* La2Pd2Se (R-3m): r2SCAN+rVV10 fraction of incident sunlight absorbed by an opaque specimen 56 %, light transmittance τv of a 10 nm layer 41 %, bandwidth of hyperbolic dispersion 0.00 eV, mean ε2 over 800–2500 nm (interband only, no Drude term) 19